When Zr5Ge3Te (C2/c, No. 15) is calculated with a learned potential, harmonic, on a structure that the potential relaxed and DFT didn't, the MLIP-predicted lowest ω_opt(Γ) (< 0 if imaginary) is 58 cm-1, the ω_max(Γ) (MLIP, no LO-TO splitting) is 284 cm-1, the lowest cell-doubling zone-boundary phonon frequency (MLIP, imaginary modes shown as negative) is 31 cm-1, the frequency of the most unstable phonon mode with a machine-learned interatomic potential (negative, or 0 if all modes are stable) is 0 cm-1, the maximum phonon frequency (machine-learning potential) is 284 cm-1 and the mean phonon frequency ⟨ω⟩ (MLIP) is 172 cm-1.
When Cu_{i} diffusion in Si (singly positive) is calculated with RPA+ on HSE06's orbitals, the E_m (3D) is 0.14 eV.
We ran r2SCAN+rVV10 with HSE06 band edges on 1L-LaOI/1L-GaTe and found that its barrier height for electrons going from GaTe to LaOI is 1.02 eV.
We ran HSE06 + SOC on mobile electrons in Pb2MgWO6 (Fm-3m, No. 225) and found that its Seebeck coefficient (1e+18 cm⁻³ doping, 300 K) is -581 uV/K, its Seebeck coefficient (1e+19 cm⁻³ doping, 300 K) is -385 uV/K, its Seebeck coefficient (1e+20 cm⁻³ doping, 300 K) is -204 uV/K and its Seebeck coefficient (1e+21 cm⁻³ doping, 300 K) is -81 uV/K.
We ran DFT (r2SCAN) on Ba8Ga2Sn (C2/m, No. 12) and found that its Ba–Ga nearest-neighbor distance is 3.34 Å and its Ba–Sn nearest-neighbor distance is 3.64 Å.
We ran DFT (r2SCAN) on Ti3Rh4Si (Pmma, No. 51) and found that its electronic density of states at the Fermi level N(E_F) is 0.72 per eV per atom.
When MoWPt6Ge8 (R3, No. 146) is calculated with DFT (r2SCAN), the density is 13.40 g/cm3, the average nearest-neighbor distance is 2.581 Å, the unit-cell parameter a is 7.187 Å, the c is 16.88 Å and the Pt-site bond length averaged over the 13 nearest neighbours is 2.892 Å.
When Sr2PtBr8 (C2/m, No. 12) is calculated with r2SCAN+rVV10 shifted to the HSE06 gap, the calculated onset–gap separation (E_onset − E_gap) is 0.24 eV, the direct absorption edge (α = 10 μm⁻¹) is 2.72 eV, the 589 nm absorption coefficient due to k-conserving transitions is 0.00 per μm and the η_max of an ideal 0.5 μm thick solar cell (direct transitions only) is 12.6 %.